Computed values

r2SCAN+rVV10 gives RhSi4O10 in P4/ncc a unit cell volume (Z = 4) of 806.3 Å³.